DFT results

HSE06 predicts that SrSn<sub>2</sub>Se<sub>3</sub> (space group P-3m1) (remark: doubtful: it includes the strain energy of another functional's geometry) has a formation energy of -0.98 eV/atom.